Calculated properties

* As2 Ga3 P1 in P3m1, no. 156: PET-OMAD-S (machine-learned potential) unit cell volume 130.8 Å³, number of atoms in the cell 6
* Cr4 Ga1 Mo1 in F-43m, no. 216: r²SCAN volume of the conventional unit cell 302.9 Å³, number of formula units Z 4
* Na2 Nb1 O6 Ta1 in R3, no. 146: GGA-PBE cell volume (hexagonal axes) 368.4 Å³, number of atoms in the cell 30
* VZr in Pm-3m: SCAN (remark: not the ground state; doubtful) unit-cell volume 38.57 Å³, number of formula units Z 1, volume per atom 19.28 Å³
* Cd2 O1 Se1 in Cm, no. 8: GGA-PBEsol volume of the conventional unit cell 328.8 Å³, number of formula units Z 4
* Sr4In6O13 in Iba2: HSE unit cell volume (92 atoms) 1368 Å³
* Ba3 S1 Se2 in P-3m1, no. 164: GGA-PBEsol conventional cell volume 203.6 Å³, number of atoms in the cell 6
* Ge1 Mn6 Sn1 in Pm-3, no. 200: r²SCAN unit-cell volume 127.6 Å³, number of formula units Z 1
* Ba3 N1 Sb1 in Pnma, no. 62: r²SCAN volume of the conventional unit cell 669.8 Å³, number of formula units Z 4
* Cu2 Pt1 Rh1 in Cmmm, no. 65: r²SCAN conventional cell volume 105.1 Å³, number of formula units Z 2, volume per atom 13.14 Å³
* Pt2Mo-type VNi2 in Immm, no. 71: MEAM (force field) (remark: doubtful: it relaxed to a cell whose proportions differ from the given one's by over 8%) unit-cell volume (Z = 2) 72.85 Å³
* Mn2Al5Ga in Cmmm: r²SCAN unit-cell volume (16 atoms) 223.7 Å³
* Ge1 O2 Sn1 in P4/nmm, no. 129: DFT-LDA conventional cell volume 121.4 Å³, number of formula units Z 2, volume per atom 15.18 Å³
* Sr3CrN3 in P63/m: r²SCAN unit-cell volume (14 atoms) 273.7 Å³
* Ag2 Hf1 O5 Ti1 in Cmcm, no. 63: r²SCAN unit-cell volume (Z = 8) 1095 Å³
* B1 CaO: GGA-PBEsol volume of the unit cell 108.4 Å³, number of formula units Z 4